{"compound": "manganese monoselenide (MnSe)", "space_group": "P6₃/mmc, no. 194", "method": "GGA-PBE", "remark": "not the ground state", "unit cell volume (Z = 2) [Å³]": 76.08}